* CdSnTe₂ (R3̄m): DFT-PBEsol unit-cell volume (hexagonal axes, Z = 3) 347.3 Å³
* MnO₃Rh (C2): r²SCAN+U volume of the conventional unit cell 209.8 Å³, number of atoms in the cell 20
* GeHf₂O₈Si (Cmm2): DFT-PBEsol unit cell volume 250.4 Å³, number of atoms in the cell 24
* Al₂BGaN₄ (I4̄): r²SCAN+D3(BJ) unit-cell volume 148.8 Å³, number of atoms in the cell 16
* CaH₆MgSr (P3m1): PET-MAD-S 1.6 (machine-learned potential) unit-cell volume (9 atoms) 101.3 Å³, volume per atom 11.26 Å³
* GeSiSn₂ (I4̄2d): PET-OMat-S (machine-learned potential) conventional cell volume 464.4 Å³, number of formula units Z 4
* K₂NO₆P (Pm): AM05 volume of the conventional unit cell 177.2 Å³, number of formula units Z 1
* Ba₂GaPSn (P2₁/m): r²SCAN+rVV10 unit cell volume (10 atoms) 343.9 Å³
* BNZr₄ (Imma): DFT-r2SCAN unit cell volume 423.1 Å³, number of formula units Z 4
* Cu₃S₃SeV (R3m): PET-MAD-S 1.6 (machine-learned potential) cell volume V (hexagonal axes, Z = 3) 485.8 Å³
* TiTaC (P21/m): DFT-PBEsol cell volume V 79.21 Å³, number of formula units Z 2, volume per atom 13.20 Å³
* LiMgNaTe₂ (P3m1): r²SCAN+rVV10 unit-cell volume (Z = 1) 138.3 Å³
* O₂Te₄V₃ (C2/m): r²SCAN+rVV10 conventional cell volume 425.7 Å³, number of atoms in the cell 18
* BeNaP (P4/nmm): DFT (LDA) conventional cell volume (6 atoms) 90.09 Å³
* AuGaH₄ (Cmmm): PBE+D3(BJ) (remark: doubtful) volume of the conventional unit cell (12 atoms) 131.7 Å³
* Al3N2Sb (P3m1): PET-MAD-S 1.6 (machine-learned potential) unit cell volume (6 atoms) 93.25 Å³, volume per atom 15.54 Å³
* AlAs₄Ga₃In₂Sb₂ (Cm): DFT-r2SCAN conventional cell volume (24 atoms) 638.6 Å³
* Ca6Cu16N (Im-3m): DFT-r2SCAN cell volume V 714.4 Å³, number of formula units Z 2, volume per atom 15.53 Å³
* C₁₃H₁₀CuN₂O₆ (P1̄): r²SCAN+rVV10 unit cell volume (64 atoms) 581.1 Å³, volume per atom 9.080 Å³
* BBe₃Co₄ (P4/mmm): DFT-r2SCAN cell volume V (8 atoms) 65.68 Å³
* HgPbS₂ (Pmc2₁): DFT-r2SCAN cell volume V 239.2 Å³, number of formula units Z 2
* GaIn₅Pt₁₀ (P2/m): DFT-HSE06 conventional cell volume 264.2 Å³, number of formula units Z 1
* rutile O₂Sn: DFT-PBE unit cell volume 75.59 Å³, number of formula units Z 2
* Cl₆Hf₂Na (P3̄1m): DFT-r2SCAN unit cell volume 217.6 Å³, number of atoms in the cell 9, volume per atom 24.18 Å³
* Ba₃Mo₂O₇ (I4/mmm): r²SCAN+U conventional cell volume 360.2 Å³, number of formula units Z 2
* BaOSeZn (P6₃mc): DFT-r2SCAN volume of the unit cell (Z = 2) 184.2 Å³
* Bi₂Te₃ (R3̄m): PET-OMAD-S+D3(BJ) (machine-learned potential) conventional cell volume (hexagonal axes, Z = 3) 473.2 Å³, volume per atom 31.55 Å³
* Fe₆O₇ (C2): r²SCAN+U+rVV10 volume of the unit cell (26 atoms) 283.7 Å³
* CuLaSe₂ (Pmma): DFT-HSE06 unit cell volume 219.9 Å³, number of atoms in the cell 8
* PdNi2Ge2Si (P4mm): DFT-PBEsol cell volume 82.50 Å³, number of atoms in the cell 6
* Pd₃Pt (P6̄m2): EAM (force field) conventional cell volume (Z = 1) 58.89 Å³, volume per atom 14.72 Å³
* B₂Rh₃Sm (P6/mmm): DFT-r2SCAN unit cell volume 79.74 Å³, number of formula units Z 1